DFT results

## VTi3C3N in R3m, (11-20) surface, 7.5 Å film
vdW-DF-cx results
density of states N(E) averaged over approximately E_F ± 0.2 eV: 0.372 states/eV per atom